DFT results

* Bi3LuO6 [R-3], lutetium self-interstitial, in the growth regime where the defect forms most readily: r2SCAN with HSE06 band edges (remark: further charges may be stable) formation energy (charge +3, Fermi level at VBM) -3.05 eV, formation energy (charge +1, Fermi level at VBM) 1.22 eV
* CuPaTe4Tl [P21/m]: r2SCAN+rVV10 enthalpy of formation -0.6 eV atom⁻¹
* Cl2GeY2 [P-3m1]: r2SCAN+rVV10 E_hull 0.0 meV atom⁻¹, cohesive energy (E_coh) 5.04 eV atom⁻¹, density ρ 4.07 g/cc
* La2NiPdSi4 [Amm2]: r2SCAN meta-GGA spectral reflectance R(λ) at 450 nm 45 %, spectral reflectance R(λ) at 550 nm 47 %, spectral reflectance R(λ) at 633 nm 51 %, spectral reflectance R(λ) at 650 nm 51 %
* zinc-blende BeTe (110) on top of cubic SiGe (110): HSE06 hybrid DFT (remark: not checked against measurements) valence band offset of BeTe with respect to SiGe -0.68 eV, conduction band offset of BeTe with respect to SiGe 0.68 eV
* Ag3In4Sn [P3m1], lead-for-tin substitution, on 1 of 4 sublattice sites: r2SCAN meta-GGA (remark: doubtful: the cells may differ in a second way, such as a distortion that only some of them made, so their differences needn't come from the stated change) electronic DOS in a window of about ±0.4 eV centered on the Fermi energy 0.367 states/eV per atom
* Ni8Pt [I4/mmm]: r2SCAN meta-GGA nickel 3d density of states at the Fermi energy per eV per nickel atom 1.18, platinum 5d density of states at the Fermi energy per eV per platinum atom 0.51
* CuAuBiSn2 [P3m1]: DFT (PBEsol) theoretical band-gap energy 0.0 eV
* CaF3Na [Pnma]: r2SCAN meta-GGA me*[010] 0.58 m_0, me* along c 0.59 m_0, me* along a 0.59 m_0
* AlCrF5 [Immm]: r2SCAN+U Curie temperature 2.6 K, magnetic transition temperature from mean-field theory (MFT) 5.1 K, Curie–Weiss θ 5.1 K, energy width of the spin-wave spectrum 1.2 meV, magnon stiffness 0.99 meV Å², A_exch 0.02 pJ/m [experiment: AlCrF5 (phase not stated): Curie-Weiss temperature = -3 K (magnetic susceptibility)]
* chalcopyrite As2GeZn: r2SCAN meta-GGA largest ωLO among the polar modes 283 1/cm
* F6GaY [C2/m]: r2SCAN+rVV10 E_hull 119 meV atom⁻¹, cohesive energy (E_coh) 5.21 eV atom⁻¹, density ρ 4.51 g/cc